DFT results

| compound | space group | method | remark | result |
|---|---|---|---|---|
| CdIn4P4S | R3m, rhombohedral | r2SCAN + spin-orbit coupling | The undoped crystal's own electrons and holes change the coefficient by 10 μV/K or more up to 10¹⁸ per cm³ at 900 K, and the second set's often at heavier doping and lower temperature too. Those values hang on the gap, and on giving electrons and holes the same relaxation time. r2SCAN usually makes a gap too narrow. HSE06 gives these bands a gap of 1.28 eV | undoped conductivity σ divided by scattering time τ at 600 K 0.00043 ×10¹⁸ per Ω m s; undoped conductivity σ divided by scattering time τ at 900 K 0.015 ×10¹⁸ per Ω m s |
| tungstia | Cmcm, orthorhombic | r2SCAN + spin-orbit coupling | - | intrinsic σ/τ along the a axis at 900 K 0.00021 ×10¹⁸ per Ω m s; ratio of b-axis electrical conductivity to relaxation time at 900 K without doping 0.00021 ×10¹⁸ per Ω m s; intrinsic electrical conductivity in the c direction divided by the relaxation time at 900 K 0.00057 ×10¹⁸ per Ω m s |
| PtGeSeS2 | C2/m, monoclinic | HSE06 + spin-orbit coupling | - | undoped conductivity σ divided by scattering time τ at 900 K 9.2e-05 ×10¹⁸ per Ω m s |
| Pb2Te3 | C2/c, monoclinic | r2SCAN + spin-orbit coupling | The undoped crystal's own electrons and holes change the coefficient by 10 μV/K or more up to 10¹⁸ per cm³ at 300 K, up to 10¹⁹ at 600 K and up to 10²⁰ at 900 K, and the second set's often at heavier doping and lower temperature too. Those values hang on the gap, and on giving electrons and holes the same relaxation time. r2SCAN usually makes a gap too narrow. HSE06 gives these bands a gap of 0.42 eV | intrinsic electrical conductivity in the most conductive direction divided by the relaxation time at 300 K 0.022 ×10¹⁸ per Ω m s; intrinsic electrical conductivity in the most conductive direction divided by the relaxation time at 600 K 0.91 ×10¹⁸ per Ω m s; intrinsic electrical conductivity in the most conductive direction divided by the relaxation time at 900 K 3.8 ×10¹⁸ per Ω m s; relaxation-time-normalized conductivity at 300 K (undoped, second-highest principal value) 0.017 ×10¹⁸ per Ω m s; relaxation-time-normalized conductivity at 600 K (undoped, second-highest principal value) 0.77 ×10¹⁸ per Ω m s; relaxation-time-normalized conductivity at 900 K (undoped, second-highest principal value) 3.3 ×10¹⁸ per Ω m s |
| Ag2CdSnS4 | Pm, monoclinic | r2SCAN + spin-orbit coupling | The undoped crystal's own electrons and holes change the coefficient by 10 μV/K or more up to 10²⁰ per cm³ at 300 K, up to 10²⁰ at 600 K and up to 10²⁰ at 900 K, and the second set's often at heavier doping and lower temperature too. Those values, of which some even have their sign reversed, hang on the gap, and on giving electrons and holes the same relaxation time. r2SCAN can close a real gap. HSE06 gives these bands a gap of 0.41 eV | undoped σ/τ along the least conducting axis at 300 K 0.64 ×10¹⁸ per Ω m s; undoped σ/τ along the least conducting axis at 600 K 1.6 ×10¹⁸ per Ω m s; undoped σ/τ along the least conducting axis at 900 K 2.9 ×10¹⁸ per Ω m s |
| LuAl3C3 | P63/mmc, hexagonal | r2SCAN + spin-orbit coupling | The undoped crystal's own electrons and holes change the coefficient by 10 μV/K or more up to 10¹⁹ per cm³ at 600 K and up to 10²⁰ at 900 K, and the second set's often at heavier doping and lower temperature too. Those values, of which some even have their sign reversed, hang on the gap, and on giving electrons and holes the same relaxation time. r2SCAN usually makes a gap too narrow. HSE06 gives these bands a gap of 0.70 eV | intrinsic σ/τ along the a axis at 300 K 0.0092 ×10¹⁸ per Ω m s; intrinsic σ/τ along the a axis at 600 K 0.37 ×10¹⁸ per Ω m s; intrinsic σ/τ along the a axis at 900 K 1.8 ×10¹⁸ per Ω m s; intrinsic electrical conductivity in the c direction divided by the relaxation time at 300 K 0.015 ×10¹⁸ per Ω m s; intrinsic electrical conductivity in the c direction divided by the relaxation time at 600 K 0.55 ×10¹⁸ per Ω m s; intrinsic electrical conductivity in the c direction divided by the relaxation time at 900 K 2.1 ×10¹⁸ per Ω m s |
| Au7P10I | P-31m, trigonal | r2SCAN + spin-orbit coupling | The undoped crystal's own electrons and holes change the coefficient by 10 μV/K or more up to 10¹⁸ per cm³ at 600 K and up to 10¹⁹ at 900 K, and the second set's often at heavier doping and lower temperature too. Those values, of which some even have their sign reversed, hang on the gap, and on giving electrons and holes the same relaxation time. r2SCAN usually makes a gap too narrow. HSE06 gives these bands a gap of 0.83 eV | undoped conductivity σ divided by scattering time τ at 300 K 5.6e-05 ×10¹⁸ per Ω m s; undoped conductivity σ divided by scattering time τ at 600 K 0.036 ×10¹⁸ per Ω m s; undoped conductivity σ divided by scattering time τ at 900 K 0.38 ×10¹⁸ per Ω m s |
| K4BeAs2 | R-3m | r2SCAN + spin-orbit coupling | The undoped crystal's own electrons and holes change the coefficient by 10 μV/K or more up to 10¹⁸ per cm³ at 900 K, and the second set's often at heavier doping and lower temperature too. Those values hang on the gap, and on giving electrons and holes the same relaxation time. r2SCAN usually makes a gap too narrow. HSE06 gives these bands a gap of 1.55 eV; The holes are so heavy that they may hop rather than move in bands, which the calculation assumes | intrinsic σ/τ along the a axis at 900 K 0.0042 ×10¹⁸ per Ω m s; intrinsic electrical conductivity in the c direction divided by the relaxation time at 900 K 0.0039 ×10¹⁸ per Ω m s |
| Rb2C6O4Br2·2H2O | P21/c, monoclinic | r2SCAN + spin-orbit coupling | The undoped crystal's own electrons and holes change the coefficient by 10 μV/K or more up to 10¹⁸ per cm³ at 900 K, and the second set's often at heavier doping and lower temperature too. Those values hang on the gap, and on giving electrons and holes the same relaxation time. r2SCAN usually makes a gap too narrow. HSE06 gives these bands a gap of 2.29 eV | undoped conductivity σ divided by scattering time τ at 900 K 0.00067 ×10¹⁸ per Ω m s |
| Ag3PSe4 | I-42m, tetragonal | HSE06 + spin-orbit coupling | - | intrinsic σ/τ along the a axis at 900 K 0.0041 ×10¹⁸ per Ω m s; intrinsic electrical conductivity in the c direction divided by the relaxation time at 900 K 0.0035 ×10¹⁸ per Ω m s |
| Bi3InS6 | Cmc21, orthorhombic | HSE06 + spin-orbit coupling | - | intrinsic σ/τ along the a axis at 900 K 0.0022 ×10¹⁸ per Ω m s; ratio of b-axis electrical conductivity to relaxation time at 900 K without doping 0.0012 ×10¹⁸ per Ω m s; intrinsic electrical conductivity in the c direction divided by the relaxation time at 900 K 0.0020 ×10¹⁸ per Ω m s |
| LaY2In3Te6 | C2/m, monoclinic | r2SCAN + spin-orbit coupling | The undoped crystal's own electrons and holes change the coefficient by 10 μV/K or more up to 10¹⁸ per cm³ at 300 K, up to 10¹⁹ at 600 K and up to 10¹⁹ at 900 K, and the second set's often at heavier doping and lower temperature too. Those values hang on the gap, and on giving electrons and holes the same relaxation time. r2SCAN usually makes a gap too narrow. HSE06 gives these bands a gap of 0.28 eV | undoped σ/τ along the least conducting axis at 300 K 0.075 ×10¹⁸ per Ω m s; undoped σ/τ along the least conducting axis at 600 K 1.0 ×10¹⁸ per Ω m s; undoped σ/τ along the least conducting axis at 900 K 2.8 ×10¹⁸ per Ω m s |
| Cu2CdGeTe2S2 | Fmm2, orthorhombic | HSE06 + spin-orbit coupling | - | intrinsic σ/τ along the a axis at 600 K 0.0052 ×10¹⁸ per Ω m s; intrinsic σ/τ along the a axis at 900 K 0.12 ×10¹⁸ per Ω m s; ratio of b-axis electrical conductivity to relaxation time at 600 K without doping 0.0025 ×10¹⁸ per Ω m s; ratio of b-axis electrical conductivity to relaxation time at 900 K without doping 0.055 ×10¹⁸ per Ω m s; intrinsic electrical conductivity in the c direction divided by the relaxation time at 600 K 0.0030 ×10¹⁸ per Ω m s; intrinsic electrical conductivity in the c direction divided by the relaxation time at 900 K 0.062 ×10¹⁸ per Ω m s |
| TiNiGe | Pnma | r2SCAN + spin-orbit coupling | The undoped crystal's own electrons and holes change the coefficient by 10 μV/K or more up to 10²¹ per cm³ at 300 K, up to 10²¹ at 600 K and up to 10²¹ at 900 K, and the second set's often at heavier doping and lower temperature too. Those values, of which some even have their sign reversed, hang on the overlap, and on giving electrons and holes the same relaxation time. HSE06 gives these bands no gap | undoped conductivity σ divided by scattering time τ at 300 K 18 ×10¹⁸ per Ω m s; undoped conductivity σ divided by scattering time τ at 600 K 23 ×10¹⁸ per Ω m s; undoped conductivity σ divided by scattering time τ at 900 K 30 ×10¹⁸ per Ω m s |
| Ag3SiP7 | P21/m | HSE06 + spin-orbit coupling | - | undoped conductivity σ divided by scattering time τ at 600 K 0.00059 ×10¹⁸ per Ω m s; undoped conductivity σ divided by scattering time τ at 900 K 0.024 ×10¹⁸ per Ω m s |
| RuAsP | Pmn21, orthorhombic | r2SCAN + spin-orbit coupling | The undoped crystal's own electrons and holes change the coefficient by 10 μV/K or more up to 10¹⁹ per cm³ at 600 K and up to 10²⁰ at 900 K, and the second set's often at heavier doping and lower temperature too. Those values hang on the gap, and on giving electrons and holes the same relaxation time. r2SCAN usually makes a gap too narrow. HSE06 gives these bands a gap of 0.95 eV | intrinsic electrical conductivity in the c direction divided by the relaxation time at 300 K 0.00039 ×10¹⁸ per Ω m s; intrinsic electrical conductivity in the c direction divided by the relaxation time at 600 K 0.11 ×10¹⁸ per Ω m s; intrinsic electrical conductivity in the c direction divided by the relaxation time at 900 K 0.91 ×10¹⁸ per Ω m s |
| Mg2Ir5AlB2 | P4/mbm, tetragonal | r2SCAN + spin-orbit coupling | The undoped crystal's own electrons and holes change the coefficient by 10 μV/K or more up to 10²¹ per cm³ at 300 K, up to 10²¹ at 600 K and up to 10²¹ at 900 K, and the second set's often at heavier doping and lower temperature too. Those values hang on the overlap, and on giving electrons and holes the same relaxation time. r2SCAN can close a real gap | undoped conductivity σ divided by scattering time τ at 300 K 330 ×10¹⁸ per Ω m s; undoped conductivity σ divided by scattering time τ at 600 K 330 ×10¹⁸ per Ω m s; undoped conductivity σ divided by scattering time τ at 900 K 330 ×10¹⁸ per Ω m s |
| Bi2Ge2Se5 | P-3m1 | r2SCAN + spin-orbit coupling | The undoped crystal's own electrons and holes change the coefficient by 10 μV/K or more up to 10¹⁹ per cm³ at 600 K and up to 10²⁰ at 900 K, and the second set's often at heavier doping and lower temperature too. Those values hang on the gap, and on giving electrons and holes the same relaxation time. r2SCAN usually makes a gap too narrow. HSE06 gives these bands a gap of 0.39 eV | undoped conductivity σ divided by scattering time τ at 300 K 0.0094 ×10¹⁸ per Ω m s; undoped conductivity σ divided by scattering time τ at 600 K 0.36 ×10¹⁸ per Ω m s; undoped conductivity σ divided by scattering time τ at 900 K 1.6 ×10¹⁸ per Ω m s |
| Sr5Si3 | I4/mcm, tetragonal | r2SCAN + spin-orbit coupling | The undoped crystal's own electrons and holes change the coefficient by 10 μV/K or more up to 10²¹ per cm³ at 300 K, up to 10²¹ at 600 K and up to 10²¹ at 900 K, and the second set's often at heavier doping and lower temperature too. Those values hang on the overlap, and on giving electrons and holes the same relaxation time. r2SCAN can close a real gap. HSE06 gives these bands no gap | intrinsic σ/τ along the a axis at 300 K 57 ×10¹⁸ per Ω m s; intrinsic σ/τ along the a axis at 600 K 57 ×10¹⁸ per Ω m s; intrinsic σ/τ along the a axis at 900 K 58 ×10¹⁸ per Ω m s; intrinsic electrical conductivity in the c direction divided by the relaxation time at 300 K 7.7 ×10¹⁸ per Ω m s; intrinsic electrical conductivity in the c direction divided by the relaxation time at 600 K 9.1 ×10¹⁸ per Ω m s; intrinsic electrical conductivity in the c direction divided by the relaxation time at 900 K 12 ×10¹⁸ per Ω m s |
| DyIrSi3 | I4mm, tetragonal | HSE06 | - | intrinsic σ/τ along the a axis at 300 K 410 ×10¹⁸ per Ω m s; intrinsic σ/τ along the a axis at 600 K 410 ×10¹⁸ per Ω m s; intrinsic σ/τ along the a axis at 900 K 410 ×10¹⁸ per Ω m s; intrinsic electrical conductivity in the c direction divided by the relaxation time at 300 K 400 ×10¹⁸ per Ω m s; intrinsic electrical conductivity in the c direction divided by the relaxation time at 600 K 400 ×10¹⁸ per Ω m s; intrinsic electrical conductivity in the c direction divided by the relaxation time at 900 K 400 ×10¹⁸ per Ω m s |
| monoclinic Pt3Si | - | r2SCAN + spin-orbit coupling | The undoped crystal's own electrons and holes change the coefficient by 10 μV/K or more up to 10²¹ per cm³ at 300 K, up to 10²¹ at 600 K and up to 10²¹ at 900 K, and the second set's often at heavier doping and lower temperature too. Those values hang on the overlap, and on giving electrons and holes the same relaxation time | undoped conductivity σ divided by scattering time τ at 300 K 67 ×10¹⁸ per Ω m s; undoped conductivity σ divided by scattering time τ at 600 K 76 ×10¹⁸ per Ω m s; undoped conductivity σ divided by scattering time τ at 900 K 87 ×10¹⁸ per Ω m s |
| Bi2OSe2 | P4/nmm | r2SCAN + spin-orbit coupling | The undoped crystal's own electrons and holes change the coefficient by 10 μV/K or more up to 10¹⁹ per cm³ at 600 K and up to 10²⁰ at 900 K, and the second set's often at heavier doping and lower temperature too. Those values, of which some even have their sign reversed, hang on the gap, and on giving electrons and holes the same relaxation time. r2SCAN usually makes a gap too narrow. HSE06 gives these bands a gap of 0.48 eV | intrinsic σ/τ along the a axis at 300 K 0.0083 ×10¹⁸ per Ω m s; intrinsic σ/τ along the a axis at 600 K 0.65 ×10¹⁸ per Ω m s; intrinsic σ/τ along the a axis at 900 K 3.3 ×10¹⁸ per Ω m s; intrinsic electrical conductivity in the c direction divided by the relaxation time at 300 K 1.7e-05 ×10¹⁸ per Ω m s; intrinsic electrical conductivity in the c direction divided by the relaxation time at 600 K 0.0012 ×10¹⁸ per Ω m s; intrinsic electrical conductivity in the c direction divided by the relaxation time at 900 K 0.013 ×10¹⁸ per Ω m s |
| ordered CdTe0.75Se0.25 | P-43m, cubic | r2SCAN + spin-orbit coupling | The undoped crystal's own electrons and holes change the coefficient by 10 μV/K or more up to 10¹⁸ per cm³ at 900 K, and the second set's often at heavier doping and lower temperature too. Those values hang on the gap, and on giving electrons and holes the same relaxation time. r2SCAN usually makes a gap too narrow. HSE06 gives these bands a gap of 1.17 eV | undoped conductivity σ divided by scattering time τ at 600 K 0.0011 ×10¹⁸ per Ω m s; undoped conductivity σ divided by scattering time τ at 900 K 0.029 ×10¹⁸ per Ω m s |
| Li2PdO2 | Immm, orthorhombic | r2SCAN + spin-orbit coupling | - | undoped conductivity σ divided by scattering time τ at 900 K 0.0011 ×10¹⁸ per Ω m s |
| AgCuIn2S4 | I-42m, tetragonal | HSE06 + spin-orbit coupling | - | intrinsic σ/τ along the a axis at 600 K 0.00013 ×10¹⁸ per Ω m s; intrinsic σ/τ along the a axis at 900 K 0.0083 ×10¹⁸ per Ω m s; intrinsic electrical conductivity in the c direction divided by the relaxation time at 600 K 0.00012 ×10¹⁸ per Ω m s; intrinsic electrical conductivity in the c direction divided by the relaxation time at 900 K 0.0079 ×10¹⁸ per Ω m s |
| gold monosulfide | C2/m, monoclinic | r2SCAN + spin-orbit coupling | The undoped crystal's own electrons and holes change the coefficient by 10 μV/K or more up to 10¹⁸ per cm³ at 600 K and up to 10¹⁹ at 900 K, and the second set's often at heavier doping and lower temperature too. Those values, of which some even have their sign reversed, hang on the gap, and on giving electrons and holes the same relaxation time. r2SCAN usually makes a gap too narrow. HSE06 gives these bands a gap of 1.00 eV | intrinsic electrical conductivity in the most conductive direction divided by the relaxation time at 300 K 0.00011 ×10¹⁸ per Ω m s; intrinsic electrical conductivity in the most conductive direction divided by the relaxation time at 600 K 0.071 ×10¹⁸ per Ω m s; intrinsic electrical conductivity in the most conductive direction divided by the relaxation time at 900 K 0.77 ×10¹⁸ per Ω m s; relaxation-time-normalized conductivity at 300 K (undoped, second-highest principal value) 8.8e-05 ×10¹⁸ per Ω m s; relaxation-time-normalized conductivity at 600 K (undoped, second-highest principal value) 0.061 ×10¹⁸ per Ω m s; relaxation-time-normalized conductivity at 900 K (undoped, second-highest principal value) 0.70 ×10¹⁸ per Ω m s |
| Ag3BiCd2O6 | C2/m, monoclinic | HSE06 + spin-orbit coupling | - | undoped conductivity σ divided by scattering time τ at 600 K 0.0076 ×10¹⁸ per Ω m s; undoped conductivity σ divided by scattering time τ at 900 K 0.15 ×10¹⁸ per Ω m s |
| chalcopyrite In0.5Ga0.5P | - | r2SCAN + spin-orbit coupling | - | intrinsic σ/τ along the a axis at 900 K 0.00032 ×10¹⁸ per Ω m s; intrinsic electrical conductivity in the c direction divided by the relaxation time at 900 K 0.00031 ×10¹⁸ per Ω m s |
| Cu3Mg2SbO6 | R-3c, rhombohedral | r2SCAN + spin-orbit coupling | The undoped crystal's own electrons and holes change the coefficient by 10 μV/K or more up to 10¹⁸ per cm³ at 900 K, and the second set's often at heavier doping and lower temperature too. Those values hang on the gap, and on giving electrons and holes the same relaxation time. r2SCAN usually makes a gap too narrow. HSE06 gives these bands a gap of 2.50 eV | intrinsic σ/τ along the a axis at 900 K 0.0023 ×10¹⁸ per Ω m s; intrinsic electrical conductivity in the c direction divided by the relaxation time at 900 K 0.0026 ×10¹⁸ per Ω m s |
| YAgSeS | P21, monoclinic | r2SCAN + spin-orbit coupling | - | intrinsic electrical conductivity in the most conductive direction divided by the relaxation time at 900 K 0.00071 ×10¹⁸ per Ω m s; relaxation-time-normalized conductivity at 900 K (undoped, second-highest principal value) 0.00055 ×10¹⁸ per Ω m s; undoped σ/τ along the least conducting axis at 900 K 0.00046 ×10¹⁸ per Ω m s |
| BaIn | Cmcm, orthorhombic | r2SCAN + spin-orbit coupling | The undoped crystal's own electrons and holes change the coefficient by 10 μV/K or more up to 10²¹ per cm³ at 300 K, up to 10²¹ at 600 K and up to 10²¹ at 900 K, and the second set's often at heavier doping and lower temperature too. Those values, of which some even have their sign reversed, hang on the overlap, and on giving electrons and holes the same relaxation time. r2SCAN can close a real gap. HSE06 gives these bands no gap | intrinsic electrical conductivity in the c direction divided by the relaxation time at 300 K 92 ×10¹⁸ per Ω m s; intrinsic electrical conductivity in the c direction divided by the relaxation time at 600 K 96 ×10¹⁸ per Ω m s; intrinsic electrical conductivity in the c direction divided by the relaxation time at 900 K 100 ×10¹⁸ per Ω m s |
| Cu2CdSnSe2S2 | C2 | HSE06 + spin-orbit coupling | - | undoped conductivity σ divided by scattering time τ at 600 K 0.0012 ×10¹⁸ per Ω m s |